Computed values

Formula & Space group & lab value & Theory & Result \\
\hline
scheelite-type YAsO$_4$ & - & - & r²SCAN & calculated energy gap 4.91 eV \\
BaGaSnH & P3m1 & - & GGA-PBEsol & frequency of the lowest Γ-point optical mode (negative values denote imaginary frequencies) 94.84 cm-1 \\
LuBr3 & P63/mmc & LuBr3 (rhombohedral, R-3): density = 5.17 g/cm³ & r²SCAN+rVV10 & ρ$_{calc}$ 4.71 g/cm³; energy relative to competing phases 118 meV per atom; E$_{coh}$ 4.20 eV/atom \\
RbAlSiO4 & P63 & - & r²SCAN+rVV10 & bulk modulus K 69 GPa \\